Simulation summary

At the r²SCAN level, LaScCu2Ni2 [P-3m1] shows a unit-cell volume of 104.3 Å³ and a number of formula units Z of 1. According to PET-OMAD-S (machine-learned potential), vanadium dioxide fluoride (VO2F) [Imma, No. 74] has a cell volume V (Z = 4) of 198.6 Å³. At the MACE-MPA-0 (machine-learned potential) level, Ti4WRu3 [P4/mmm, No. 123] shows a conventional cell volume (8 atoms) of 119.4 Å³. According to PBE, LaCu2 [P6/mmm, No. 191] has a volume of the unit cell (Z = 1) of 63.95 Å³. According to PBEsol, Mg3Cu4S5Se2 [R3m, No. 160] has a cell volume V (hexagonal axes) of 835.6 Å³ and a number of atoms in the cell of 42. According to r²SCAN, Na3Cr2PaSe6 [C2/m] has a unit cell volume of 551.3 Å³ and a number of formula units Z of 2. At the r²SCAN level, copper oxoselenite (Cu2O(SeO3)) [C2/m, No. 12] shows a volume of the unit cell of 408.8 Å³ and a number of atoms in the cell of 28. According to rVV10, C18H14N2O2S2 [P21/c, No. 14] has a unit cell volume (76 atoms) of 741.8 Å³ and a volume per atom of 9.761 Å³. According to r²SCAN, SrZnSi3 [I4mm, No. 107] has a unit cell volume of 193.1 Å³ and a number of formula units Z of 2. According to PBEsol, cubic perovskite monostrontium ruthenate has a unit cell volume (Z = 1) of 59.64 Å³ and a volume per atom of 11.93 Å³. At the PBEsol level, L12 LiAl3 shows a cell volume (4 atoms) of 64.06 Å³. According to rVV10, Sn3PtS8 [P-3m1, No. 164] has a unit cell volume (Z = 1) of 268.8 Å³. At the PET-MAD-S 1.6 (machine-learned potential) level, In3NAs2 [P3m1, No. 156] shows a unit cell volume of 142.4 Å³ and a number of atoms in the cell of 6. According to CHGNet 0.3.0 (machine-learned potential), Ge3SnO8 [C2/m] has a unit cell volume of 250.4 Å³ and a number of formula units Z of 2. At the r²SCAN level, Mg2Pd9Bi [P4/mmm] shows a volume of the conventional unit cell of 190.3 Å³, a number of atoms in the cell of 12 and a volume per atom of 15.86 Å³. At the HSE06+D3 level, ThRh3 [Pm-3m] shows a unit cell volume of 65.24 Å³ and a number of formula units Z of 1.